A dilute Sc solute in SrRuO3 (space group I4/mcm) was studied in r2SCAN meta-GGA (remark: it replaces Ru), where its ΔH_soln (at solute saturation) equals 0.02 eV and its volume change of the host lattice equals 4.5 Å³ per solute atom.
Co in dilute solid solution in Ru2 Si1 (space group Pnma) was studied in r2SCAN meta-GGA (remark: it replaces Ru), where its ΔH_soln (at solute saturation) equals 0.36 eV, its volume change of the host lattice equals -2.9 Å³ per solute atom and its solute magnetic moment equals 0.8 μB.
Al in dilute solid solution in Ca2 Ga2 Zn15 (space group R-3m) was studied in r2SCAN meta-GGA (remark: it replaces Ga), where its ΔH_soln (at solute saturation) equals -0.03 eV and its volume change of the host lattice equals -0.3 Å³ per solute atom.
Within r2SCAN meta-GGA, Ga in dilute solid solution in Ge1 Ni1 Pd1 (space group P4/nmm) (remark: it replaces Ge) is found to have a ΔH_soln (at solute saturation) of -0.18 eV and a volume change of the host lattice of -0.7 Å³ per solute atom.
A dilute Mg solute in HfTi3N4 (space group Pm-3m) was studied in r2SCAN meta-GGA (remark: it replaces Ti), where its ΔH_soln (at solute saturation) equals 0.21 eV and its volume change of the host lattice equals 0.6 Å³ per solute atom.
Within r2SCAN meta-GGA, V in dilute solid solution in Al1 Cu3 (space group Pmmn) (remark: it replaces Al) is found to have a ΔH_soln (at solute saturation) of 0.81 eV, a volume change of the host lattice of 0.8 Å³ per solute atom and a solute magnetic moment of 1.9 μB.
Within r2SCAN meta-GGA, a dilute Co solute in Nb3Al2C (space group P4132) (remark: it replaces Al) is found to have a ΔH_soln (at solute saturation) of 0.83 eV, a volume change of the host lattice of -3.1 Å³ per solute atom and a solute magnetic moment of 1.3 μB.
Mn in dilute solid solution in Cd3 Er1 (space group Cmcm) was studied in r2SCAN meta-GGA (remark: it replaces Cd; 4f moments left out), where its ΔH_soln (at solute saturation) equals 0.49 eV, its volume change of the host lattice equals -3.6 Å³ per solute atom and its solute magnetic moment equals 4.3 μB.
Within r2SCAN meta-GGA, Bi in dilute solid solution in Cr1 Hf1 P1 (space group Pnma) (remark: it replaces P) is found to have a ΔH_soln (at solute saturation) of 2.27 eV and a volume change of the host lattice of 17.4 Å³ per solute atom.
Within r2SCAN+rVV10, Cu in dilute solid solution in In3 Te4 (space group R-3m) (remark: it replaces In) is found to have a ΔH_soln (at solute saturation) of 0.77 eV and a volume change of the host lattice of -2.2 Å³ per solute atom.
Within r2SCAN meta-GGA, a dilute Si solute in Y4C5 (space group Pbam) (remark: it replaces C) is found to have a ΔH_soln (at solute saturation) of 1.65 eV and a volume change of the host lattice of 11.9 Å³ per solute atom.
Si in dilute solid solution in eta-AuSn4 (space group Ccce) was studied in r2SCAN meta-GGA (remark: it replaces Sn), where its ΔH_soln (at solute saturation) equals 0.81 eV and its volume change of the host lattice equals -9.4 Å³ per solute atom.
A dilute O-on-B substitution in ω-WB2 was studied in r2SCAN meta-GGA, where its ΔH_soln (at solute saturation) equals 4.67 eV and its volume change of the host lattice equals 5.6 Å³ per solute atom.